Within r²SCAN, CoIr7 (Fm-3m) (remark: the magnetic order is undecided) is found to have a magnetic moment of 3.4 μB/formula unit. Within r2SCAN0, B2 ZrCo is found to have a magnetic moment of 1.0 μB per formula unit.